Computed values

r2SCAN meta-GGA run on dicesium disulfide (Cs2S2) (Immm) finished: volume of the conventional unit cell = 344.5 Å³, number of formula units Z = 2